hexagonal ZnGa2SiO6 (#187) was studied in rev-vdW-DF2, where its volume of the conventional unit cell equals 106.7 Å³ and its number of formula units Z equals 1.